Simulation summary

r²SCAN gives tetragonal GaInAu2La (P4/nmm) a dNN(Au–Ga) of 2.59 Å, a dNN(Au–In) of 2.67 Å and a dNN(La–Ga) of 3.42 Å.
r²SCAN predicts that orthorhombic InRhLa2 (Cmcm) has a dNN(La–Rh) of 2.82 Å and a dNN(Rh–In) of 2.83 Å.
r²SCAN predicts that tetragonal AuMg2SrSi (I4mm) has a dNN(Au–Si) of 2.51 Å, a dNN(Mg–Si) of 2.75 Å and a dNN(Sr–Si) of 3.36 Å.
r²SCAN predicts that monoclinic Ir2Fe (C2/m) has an Ir–Ir nearest-neighbor distance of 2.62 Å and a dNN(Fe–Ir) of 2.64 Å.
r²SCAN+U predicts that NiAlAtO6 (P42nm) has a dNN(Al–O) of 1.89 Å, a dNN(At–O) of 2.01 Å and a dNN(Ni–O) of 2.01 Å.
r²SCAN+rVV10 gives triclinic Tc3Se4F (P-1) a dNN(Tc–F) of 1.94 Å and a dNN(Tc–Se) of 2.49 Å.
r²SCAN gives Ba6SrIn2 (C2/m) a dNN(Ba–In) of 3.56 Å and a dNN(Sr–In) of 3.66 Å.
r²SCAN gives tetragonal titanium aluminide (I41/amd) a dNN(Ti–Al) of 2.72 Å.
r²SCAN gives tetragonal Ru2MnV3 (P4/mmm) a dNN(V–Mn) of 2.56 Å and a dNN(V–Ru) of 2.59 Å.
r²SCAN gives hexagonal Co3Mn (P-6m2) a Co–Co nearest-neighbor distance of 2.44 Å and a Mn–Mn nearest-neighbor distance of 2.56 Å.
r²SCAN+rVV10 predicts that monoclinic SnI3Cl (P21) has a dNN(Sn–Cl) of 2.34 Å and a dNN(Sn–I) of 2.66 Å.
r²SCAN gives trigonal NpKRbF6 (P-31c) a dNN(Np–F) of 2.17 Å, a dNN(K–F) of 2.66 Å and a dNN(Rb–F) of 2.84 Å.
r²SCAN gives monoclinic PdY5Se4 (C2/m) a dNN(Y–Pd) of 2.80 Å and a dNN(Y–Se) of 2.88 Å.
r²SCAN+rVV10 gives cubic PbRb2GeI6 (Fm-3m) a dNN(Ge–I) of 2.93 Å, a dNN(Pb–I) of 3.12 Å and a dNN(Rb–I) of 4.28 Å.
r²SCAN+rVV10 predicts that gibbsite Al(OH)3 (P21/c) has a dNN(O–H) of 0.96 Å and a dNN(Al–O) of 1.85 Å.
r²SCAN predicts that orthorhombic Sn3ZrF10 (Cmcm) has a dNN(Zr–F) of 1.99 Å and a dNN(Sn–F) of 2.23 Å.
r²SCAN gives CrRu3Al2 (Cmmm) a dNN(Cr–Ru) of 2.55 Å and a dNN(Ru–Al) of 2.57 Å.
r²SCAN+U gives monoclinic PdNi2Li3O6 (C2/m) a dNN(Ni–O) of 1.99 Å, a dNN(Pd–O) of 2.00 Å and a dNN(Li–O) of 2.10 Å.
r²SCAN+U predicts that monoclinic NiCu2F8 (P21/c) has a dNN(Cu–F) of 1.75 Å and a dNN(Ni–F) of 1.96 Å.
r²SCAN predicts that orthorhombic PtNi3 (Cmcm) has a dNN(Ni–Pt) of 2.50 Å and a Ni–Ni nearest-neighbor distance of 2.51 Å.
r²SCAN+U predicts that monoclinic PuMgF5 (C2/c) has a dNN(Mg–F) of 1.94 Å and a dNN(Pu–F) of 2.23 Å.
r²SCAN gives tetragonal PdHf2Si2 (P4/mbm) a Si–Si nearest-neighbor distance of 2.34 Å, a dNN(Pd–Si) of 2.51 Å and a dNN(Hf–Si) of 2.69 Å.
r²SCAN+rVV10 gives C10H16N10S2Zn (C2/c) a dNN(N–H) of 1.02 Å, a dNN(C–H) of 1.09 Å, a dNN(C–N) of 1.18 Å, a dNN(C–S) of 1.61 Å and a dNN(Zn–N) of 1.93 Å.
r²SCAN gives rhombohedral SnBe2K2F8 (R-3m) a dNN(Be–F) of 1.53 Å, a dNN(Sn–F) of 2.51 Å and a dNN(K–F) of 2.52 Å.